First-principles data

r²SCAN+U gives RuNiSbO₆ (space group #163) a vibrational entropy (50 K) of 7.2 J/(mol K), a vibrational entropy (100 K) of 32.4 J/(mol K), a vibrational entropy (200 K) of 94.5 J/(mol K), a vibrational entropy (298 K) of 152.1 J/(mol K), a vibrational entropy (600 K) of 283.5 J/(mol K) and a vibrational entropy (1000 K) of 392.4 J/(mol K).
PBEsol+DMFT predicts that the Nb-Mo-Co compound NbMoCo₁₀ (space group #149) (under 1.5 GPa) has an electronic heat capacity coefficient γ of 87.53 mJ/(mol K²).
DFT (r2SCAN) predicts that calcium hafnium oxide (Ca₂HfO₄) (space group #55) has a vibrational entropy (50 K) of 7.0 J/(mol K), a vibrational entropy (100 K) of 30.1 J/(mol K), a vibrational entropy (200 K) of 86.8 J/(mol K), a vibrational entropy (298 K) of 137.9 J/(mol K), a vibrational entropy (600 K) of 245.7 J/(mol K) and a vibrational entropy (1000 K) of 331.1 J/(mol K).
DFT (r2SCAN) predicts that the Y-Co-Al compound YCoAl (space group #62) has an energy above hull of 37 meV/atom, a cohesive energy of 4.49 eV/atom, a states at Fermi level of 0.41 per eV per atom, an unenhanced Sommerfeld coefficient of 2.91 mJ/(mol K²) and a density of 5.39 g/cm³.
DFT (r2SCAN) predicts that the Gd-Mg-Ni compound Gd₂Mg₃Ni₂ (space group #65) has an energy above hull of 5 meV/atom, a cohesive energy of 3.43 eV/atom, a states at Fermi level of 0.56 per eV per atom, an unenhanced Sommerfeld coefficient of 9.31 mJ/(mol K²) and a density of 5.50 g/cm³.
DFT (r2SCAN) predicts that CaPdIn3 (space group I4mm) has an energy above hull of 81 meV/atom, a cohesive energy of 3.21 eV/atom, a states at Fermi level of 0.45 per eV per atom, an unenhanced Sommerfeld coefficient of 5.35 mJ/(mol K²) and a density of 6.65 g/cm³.
DFT (r2SCAN) gives the Pa-Os-In compound Pa₂Os₂In (space group #127) an energy above hull of 8 meV/atom, a cohesive energy of 6.67 eV/atom, a states at Fermi level of 0.85 per eV per atom, an unenhanced Sommerfeld coefficient of 10.00 mJ/(mol K²), a density of 15.16 g/cm³ and a formation energy with spin-orbit coupling of -0.418 eV/atom.
DFT (r2SCAN) predicts that the Cr-Ni-Pt compound CrNi₄Pt₇ (space group #2) has an energy above hull of 67 meV/atom, a cohesive energy of 5.29 eV/atom, a states at Fermi level of 0.95 per eV per atom, an unenhanced Sommerfeld coefficient of 27.0 mJ/(mol K²), a density of 16.53 g/cm³ and a formation energy with spin-orbit coupling of -0.124 eV/atom.